DFT results

At the GGA-PBE level, Ti₂TaNbN₄ [P2/m, monoclinic] shows a cell volume (8 atoms) of 81.67 Å³.

According to PET-OMat-S (machine-learned potential), BaSrTi2O6 [P4/mmm] has a cell volume of 126.9 Å³ and a number of atoms in the cell of 10.

According to PET-OMat-S (machine-learned potential), LiAgNi₂O₄ [P2/m, monoclinic] has a cell volume of 79.22 Å³ and a number of atoms in the cell of 8.

According to GGA-PBEsol, Ag₅Mg [R32, rhombohedral] has a cell volume (hexagonal axes, 18 atoms) of 303.8 Å³ and a volume per atom of 16.88 Å³.

At the PET-OMAD-S+D3(BJ) (machine-learned potential) level, tellurium dioxide [Fdd2, orthorhombic] (remark: doubtful: it relaxed to a cell whose proportions differ from the given one's by over 8%) shows a cell volume (24 atoms) of 349.6 Å³.

According to r²SCAN, Ta₃Fe₂Si [Pc, monoclinic] has a cell volume of 702.7 Å³ and a number of formula units Z of 8.

According to MACE-MPA-0 (machine-learned potential), Ba₂Cu [I4/mmm, tetragonal] has a cell volume of 248.6 Å³ and a number of atoms in the cell of 6.

At the r2SCAN+rVV10 level, C21H17AsO [P21] shows a cell volume of 790.4 Å³, a number of formula units Z of 2 and a volume per atom of 9.880 Å³.

At the GGA-PBE level, Tl₃NbSe₄ [I4̄3m, cubic] shows a cell volume (Z = 2) of 519.6 Å³.

According to r²SCAN, BaZnPtTe₃ [Cmc2₁, orthorhombic] has a cell volume (Z = 4) of 724.1 Å³.

At the PBE+rVV10L level, Zr₄C₃N [R3̄m, rhombohedral] shows a cell volume (hexagonal axes, 24 atoms) of 306.7 Å³.

According to r²SCAN, Y₂Sc₄Al₃InN₁₀ [C2/m, monoclinic] has a cell volume of 452.6 Å³ and a number of formula units Z of 2.

At the r²SCAN level, Mn16SiC4 [C2/m] shows a cell volume (42 atoms) of 476.3 Å³ and a volume per atom of 11.34 Å³.

At the r²SCAN level, NaBaTiBiO₆ [F4̄3m, cubic] shows a cell volume of 530.6 Å³ and a number of formula units Z of 4.

According to r2SCAN+rVV10, Mg₅Hg₄Sb [P4/mmm, tetragonal] has a cell volume of 209.4 Å³ and a number of formula units Z of 1.

At the GGA-PBE level, SrCaO₂ [P6̄m2, hexagonal] shows a cell volume of 63.05 Å³, a number of formula units Z of 1 and a volume per atom of 15.76 Å³.

According to r²SCAN, Y2SiSe [R-3m] has a cell volume (hexagonal axes, 12 atoms) of 299.0 Å³ and a volume per atom of 24.91 Å³.

At the r²SCAN level, TlBiGe2O6 [P-1] shows a cell volume (Z = 2) of 310.6 Å³ and a volume per atom of 15.53 Å³.

At the GGA-PBEsol level, AgVS₃ [R3c, rhombohedral] shows a cell volume (hexagonal axes, Z = 6) of 535.2 Å³.

According to rigid-ion Morse (force field), Ba₂SrTi₃O₉ [P3m1, trigonal] (remark: doubtful) has a cell volume of 188.7 Å³ and a number of atoms in the cell of 15.

According to GGA-PBE, Ru₃Rh₄ [C2/m, monoclinic] has a cell volume (14 atoms) of 195.2 Å³.

According to EAM (force field), AgCu2Al3 [P2/m] (remark: doubtful: it relaxed to a cell whose proportions differ from the given one's by over 8%) has a cell volume (6 atoms) of 91.87 Å³ and a volume per atom of 15.31 Å³.

At the GGA-PBEsol level, Nb₇Ir₆ [R3̄m, rhombohedral] shows a cell volume (hexagonal axes, 39 atoms) of 631.3 Å³.

According to GGA-PBE, WMo₃N₂ [C2/m, monoclinic] has a cell volume of 295.4 Å³ and a number of formula units Z of 4.